Simulation summary

[r²SCAN+rVV10] non-crystalline AlYOx (Al:Y = 66:34) (remark: a learned potential made the glass; this method failed its lab check; its conductivities tend to be low): Allen-Feldman thermal conductivity at 300 K = 1.05 W/(m K), thermal diffusivity at 300 K = 0.445 mm²/s
[r²SCAN+rVV10] non-crystalline Al-Ca-B-O-N (cation ratio Al:Ca:B = 65:19:16, N/(N+O) = 0.05) (remark: a learned potential made the glass; this method failed its lab check; its conductivities tend to be low): Allen-Feldman thermal conductivity at 300 K = 1.09 W/(m K), thermal diffusivity at 300 K = 0.483 mm²/s
[r²SCAN+rVV10] non-crystalline Al0.7Si0.25Zr0.05Ox (remark: a learned potential made the glass; this method failed its lab check; its conductivities tend to be low): Allen-Feldman thermal conductivity at 300 K = 1.20 W/(m K), thermal diffusivity at 300 K = 0.537 mm²/s
[r²SCAN+rVV10] amorphous Sn72In28 oxide (remark: a learned potential made the glass; this method failed its lab check; its conductivities tend to be low): Allen-Feldman thermal conductivity at 300 K = 0.813 W/(m K), thermal diffusivity at 300 K = 0.330 mm²/s